{"compound": "LuPt2B", "space_group": "P6222", "system": "holes", "method": "r2SCAN + SOC", "remark": "The undoped crystal's own electrons and holes change the coefficient by 10 μV/K or more up to 10²¹ per cm³ at 300 K, up to 10²¹ at 600 K and up to 10²¹ at 900 K, and the second set's often at heavier doping and lower temperature too. Those values, of which some even have their sign reversed, hang on the overlap, and on giving electrons and holes the same relaxation time. r2SCAN can close a real gap. HSE06 gives these bands no gap", "Seebeck coefficient at 300 K (doping 1e+18 per cm³) [μV/K]": 14, "Seebeck coefficient at 300 K (doping 1e+19 per cm³) [μV/K]": 14, "Seebeck coefficient at 300 K (doping 1e+20 per cm³) [μV/K]": 16, "Seebeck coefficient at 300 K (doping 1e+21 per cm³) [μV/K]": 22}
{"compound": "Li1 Mg1 O4 V1", "space_group": "Cmcm, no. 63", "system": "holes", "method": "HSE06 + SOC", "Seebeck coefficient at 300 K (doping 1e+18 per cm³) [μV/K]": 599, "Seebeck coefficient at 300 K (doping 1e+19 per cm³) [μV/K]": 402, "Seebeck coefficient at 300 K (doping 1e+20 per cm³) [μV/K]": 217, "Seebeck coefficient at 300 K (doping 1e+21 per cm³) [μV/K]": 96}
{"compound": "Ge1 Ir2 Se5", "space_group": "P2/m, no. 10", "system": "holes", "method": "r2SCAN + SOC", "remark": "The undoped crystal's own electrons and holes change the coefficient by 10 μV/K or more up to 10¹⁸ per cm³ at 600 K and up to 10¹⁹ at 900 K, and the second set's often at heavier doping and lower temperature too. Those values, of which some even have their sign reversed, hang on the gap, and on giving electrons and holes the same relaxation time. r2SCAN usually makes a gap too narrow. HSE06 gives these bands a gap of 1.30 eV", "Seebeck coefficient at 300 K (doping 1e+18 per cm³) [μV/K]": 684, "Seebeck coefficient at 300 K (doping 1e+19 per cm³) [μV/K]": 486, "Seebeck coefficient at 300 K (doping 1e+20 per cm³) [μV/K]": 289, "Seebeck coefficient at 300 K (doping 1e+21 per cm³) [μV/K]": 101}
{"compound": "monoclinic palladium diselenide", "system": "electrons", "method": "r2SCAN + SOC", "remark": "The undoped crystal's own electrons and holes change the coefficient by 10 μV/K or more up to 10¹⁹ per cm³ at 300 K, up to 10²⁰ at 600 K and up to 10²⁰ at 900 K, and the second set's often at heavier doping and lower temperature too. Those values hang on the gap, and on giving electrons and holes the same relaxation time. r2SCAN usually makes a gap too narrow. HSE06 gives these bands a gap of 0.71 eV", "Seebeck coefficient at 300 K (doping 1e+18 per cm³) [μV/K]": -224, "Seebeck coefficient at 300 K (doping 1e+19 per cm³) [μV/K]": -284, "Seebeck coefficient at 300 K (doping 1e+20 per cm³) [μV/K]": -128, "Seebeck coefficient at 300 K (doping 1e+21 per cm³) [μV/K]": -35}
{"compound": "Br1 Mo1 S1", "space_group": "F-43m, no. 216", "system": "electrons", "method": "r2SCAN + SOC", "remark": "The undoped crystal's own electrons and holes change the coefficient by 10 μV/K or more up to 10¹⁸ per cm³ at 900 K, and the second set's often at heavier doping and lower temperature too. Those values hang on the gap, and on giving electrons and holes the same relaxation time. r2SCAN usually makes a gap too narrow. HSE06 gives these bands a gap of 1.72 eV", "Seebeck coefficient at 300 K (doping 1e+18 per cm³) [μV/K]": -550, "Seebeck coefficient at 300 K (doping 1e+19 per cm³) [μV/K]": -353, "Seebeck coefficient at 300 K (doping 1e+20 per cm³) [μV/K]": -168, "Seebeck coefficient at 300 K (doping 1e+21 per cm³) [μV/K]": -46}
{"compound": "SrCu4Sn2", "space_group": "I4/mcm", "system": "holes", "method": "r2SCAN + SOC", "remark": "The undoped crystal's own electrons and holes change the coefficient by 10 μV/K or more up to 10²¹ per cm³ at 300 K, up to 10²¹ at 600 K and up to 10²¹ at 900 K, and the second set's often at heavier doping and lower temperature too. Those values, of which some even have their sign reversed, hang on the overlap, and on giving electrons and holes the same relaxation time. r2SCAN can close a real gap", "Seebeck coefficient at 300 K (doping 1e+18 per cm³) [μV/K]": -1, "Seebeck coefficient at 300 K (doping 1e+19 per cm³) [μV/K]": -1, "Seebeck coefficient at 300 K (doping 1e+20 per cm³) [μV/K]": -2, "Seebeck coefficient at 300 K (doping 1e+21 per cm³) [μV/K]": -4}
{"compound": "Ag3PTe4", "space_group": "Pmn21", "system": "holes", "method": "r2SCAN + SOC", "remark": "The undoped crystal's own electrons and holes change the coefficient by 10 μV/K or more up to 10¹⁸ per cm³ at 300 K, up to 10¹⁹ at 600 K and up to 10²⁰ at 900 K, and the second set's often at heavier doping and lower temperature too. Those values hang on the gap, and on giving electrons and holes the same relaxation time. r2SCAN usually makes a gap too narrow. HSE06 gives these bands a gap of 0.52 eV", "Seebeck coefficient at 300 K (doping 1e+20 per cm³) [μV/K]": 66, "Seebeck coefficient at 300 K (doping 1e+21 per cm³) [μV/K]": 50}
{"compound": "monoclinic GaAlO3", "system": "holes", "method": "HSE06 + SOC", "Seebeck coefficient at 300 K (doping 1e+18 per cm³) [μV/K]": 712, "Seebeck coefficient at 300 K (doping 1e+19 per cm³) [μV/K]": 514, "Seebeck coefficient at 300 K (doping 1e+20 per cm³) [μV/K]": 319, "Seebeck coefficient at 300 K (doping 1e+21 per cm³) [μV/K]": 148}